{"compound": "HfSr2O4", "space_group": "P4_2/ncm, tetragonal", "system": "Y-on-Hf substitution", "method": "the study of a defect (r2SCAN, along one configuration coordinate)", "FWHM of the defect emission band at 300 K [eV]": 0.61, "defect electron-phonon coupling strength (Huang-Rhys S)": 23.8}
{"compound": "zircon VScO4", "system": "Hf-on-vanadium substitution", "method": "the study of a defect (r2SCAN, along one configuration coordinate)", "FWHM of the defect emission band at 300 K [eV]": 0.57, "defect electron-phonon coupling strength (Huang-Rhys S)": 13.5}
{"compound": "W8Sn5O22", "space_group": "P6_3/m, hexagonal", "system": "In-on-Sn substitution", "method": "the study of a defect (r2SCAN, along one configuration coordinate)", "FWHM of the defect emission band at 300 K [eV]": 0.46, "defect electron-phonon coupling strength (Huang-Rhys S)": 12.2}
{"compound": "X2-Y2SiO5", "system": "B-on-Si substitution", "method": "the study of a defect (r2SCAN, along one configuration coordinate)", "FWHM of the defect emission band at 300 K [eV]": 0.82, "defect electron-phonon coupling strength (Huang-Rhys S)": 19.3}